Calculated properties

[r²SCAN] Mn4Co8GeSi3 (No. 166): 11 component of the elastic stiffness tensor in Voigt notation = 421 GPa, 12 component of the elastic stiffness tensor in Voigt notation = 150 GPa, 13 component of the elastic stiffness tensor in Voigt notation = 123 GPa, 33 component of the elastic stiffness tensor in Voigt notation = 447 GPa, 44 component of the elastic stiffness tensor in Voigt notation = 109 GPa, 14 component of the elastic stiffness tensor in Voigt notation = 37.9 GPa
[r²SCAN] Ba5CaMg4 (No. 123): 11 component of the elastic stiffness tensor in Voigt notation = 23.3 GPa, 12 component of the elastic stiffness tensor in Voigt notation = 10.3 GPa, 13 component of the elastic stiffness tensor in Voigt notation = 12.0 GPa, 33 component of the elastic stiffness tensor in Voigt notation = 21.0 GPa, 44 component of the elastic stiffness tensor in Voigt notation = 15.9 GPa, 66 component of the elastic stiffness tensor in Voigt notation = 15.0 GPa
[r²SCAN] Y3IrSn3 (No. 12): 11 component of the elastic stiffness tensor in Voigt notation = 157 GPa, 12 component of the elastic stiffness tensor in Voigt notation = 52.4 GPa, 13 component of the elastic stiffness tensor in Voigt notation = 44.8 GPa, 22 component of the elastic stiffness tensor in Voigt notation = 134 GPa, 23 component of the elastic stiffness tensor in Voigt notation = 73.0 GPa, 33 component of the elastic stiffness tensor in Voigt notation = 133 GPa
[r²SCAN] Sc8C3OS3 (R-3m): 11 component of the elastic stiffness tensor in Voigt notation = 255 GPa, 12 component of the elastic stiffness tensor in Voigt notation = 66.5 GPa, 13 component of the elastic stiffness tensor in Voigt notation = 66.4 GPa, 33 component of the elastic stiffness tensor in Voigt notation = 223 GPa, 44 component of the elastic stiffness tensor in Voigt notation = 99.1 GPa, 14 component of the elastic stiffness tensor in Voigt notation = -16.1 GPa
[r²SCAN+U] Sr3CuMnO6 (No. 15): 11 component of the elastic stiffness tensor in Voigt notation = 186 GPa, 12 component of the elastic stiffness tensor in Voigt notation = 69.3 GPa, 13 component of the elastic stiffness tensor in Voigt notation = 79.7 GPa, 22 component of the elastic stiffness tensor in Voigt notation = 189 GPa, 23 component of the elastic stiffness tensor in Voigt notation = 61.9 GPa, 33 component of the elastic stiffness tensor in Voigt notation = 210 GPa
[r²SCAN] AuCu3-type ScPd3: 11 component of the elastic stiffness tensor in Voigt notation = 200 GPa, 12 component of the elastic stiffness tensor in Voigt notation = 139 GPa, 44 component of the elastic stiffness tensor in Voigt notation = 88.3 GPa
[r²SCAN] AuScSnS3 (No. 62): 44 component of the elastic stiffness tensor in Voigt notation = 20.8 GPa, 55 component of the elastic stiffness tensor in Voigt notation = 21.5 GPa, 66 component of the elastic stiffness tensor in Voigt notation = 36.5 GPa
[r²SCAN] Y3RhZn8 (R3m): 11 component of the elastic stiffness tensor in Voigt notation = 148 GPa, 12 component of the elastic stiffness tensor in Voigt notation = 62.9 GPa, 13 component of the elastic stiffness tensor in Voigt notation = 57.5 GPa, 33 component of the elastic stiffness tensor in Voigt notation = 95.1 GPa, 44 component of the elastic stiffness tensor in Voigt notation = 45.3 GPa, 14 component of the elastic stiffness tensor in Voigt notation = -2.8 GPa
[r²SCAN] BaC2O4·H2O (No. 12): 46 component of the elastic stiffness tensor in Voigt notation = -2.7 GPa
[r²SCAN] poitevinite (CuSO4·H2O): 11 component of the elastic stiffness tensor in Voigt notation = 139 GPa, 12 component of the elastic stiffness tensor in Voigt notation = 36.5 GPa, 13 component of the elastic stiffness tensor in Voigt notation = 30.1 GPa, 22 component of the elastic stiffness tensor in Voigt notation = 84.4 GPa, 23 component of the elastic stiffness tensor in Voigt notation = 21.1 GPa, 33 component of the elastic stiffness tensor in Voigt notation = 62.3 GPa
[r²SCAN+rVV10] C12H8CuN6O7 (No. 15): 44 component of the elastic stiffness tensor in Voigt notation = 6.6 GPa, 55 component of the elastic stiffness tensor in Voigt notation = 16.8 GPa, 66 component of the elastic stiffness tensor in Voigt notation = 8.0 GPa, 15 component of the elastic stiffness tensor in Voigt notation = -3.6 GPa, 25 component of the elastic stiffness tensor in Voigt notation = -1.4 GPa, 35 component of the elastic stiffness tensor in Voigt notation = -13.3 GPa
[r²SCAN] Mn3RhSe6 (No. 146): 11 component of the elastic stiffness tensor in Voigt notation = 118 GPa, 12 component of the elastic stiffness tensor in Voigt notation = 56.5 GPa, 13 component of the elastic stiffness tensor in Voigt notation = 59.5 GPa, 33 component of the elastic stiffness tensor in Voigt notation = 102 GPa, 44 component of the elastic stiffness tensor in Voigt notation = 30.1 GPa, 14 component of the elastic stiffness tensor in Voigt notation = -0.8 GPa